Simulation summary

| compound | symmetry | functional | remark | result |
|---|---|---|---|---|
| AlPt₁₂Mo₃ | P4/mmm | r2SCAN meta-GGA | doubtful | cell volume 244.3 Å³; number of atoms in the cell 16; volume per atom 15.27 Å³ |
| Au3Zn | P-6m2 | DFT-LDA | - | cell volume V 64.10 Å³; number of atoms in the cell 4 |
| Mo₂AlRbO₈ | P3̄ | r2SCAN meta-GGA | - | unit cell volume (Z = 1) 197.9 Å³ |
| Tl3AsTe3 | P213 | r2SCAN+rVV10 | - | volume of the unit cell 934.1 Å³; number of atoms in the cell 28 |
| SrRh2O6 | P-31m | DFT (PBEsol) | doubtful | unit cell volume 121.2 Å³; number of atoms in the cell 9; volume per atom 13.46 Å³ |
| Cu₂NiCo₂Ru₃ | C222 | DFT (PBEsol) | - | unit cell volume (16 atoms) 188.1 Å³ |
| Cs6ZnSnS6 | Cm | DFT (PBEsol) | - | unit cell volume (Z = 2) 992.2 Å³ |
| LaCoO2Te | Pmm2 | DFT (PBE) | - | unit cell volume 95.76 Å³; number of atoms in the cell 5 |